DFT results

Formula  Space group  Method  Result
magnesium cyanamide  P6$_{3}$/mmc  r2SCAN meta-GGA  principal EFG component V$_{zz}$ at the Mg site 0.59 ×10²¹ V/m²; quadrupole asymmetry parameter for magnesium 0.00; Mg NQCC (absolute value) 2.83 MHz; highest-frequency Mg NQR line 0.848 MHz; principal EFG component V$_{zz}$ at the C site -4.53 ×10²¹ V/m²; quadrupole asymmetry parameter for carbon 0.00
Ti$_{2}$CoPt  P4/mmm  r2SCAN meta-GGA  real dielectric function ε$_{1}$(633 nm) -0.05; ε$_{2}$ at 633 nm 18
GaPSe2S2  P1  r2SCAN+rVV10  E$_{form}$ -0.43 eV per atom
TbTl$_{3}$  Pm$\bar{3}$m  r2SCAN meta-GGA  Bader volume averaged over Tb sites 19.6 Å3; Bader volume averaged over Tl sites 28.7 Å3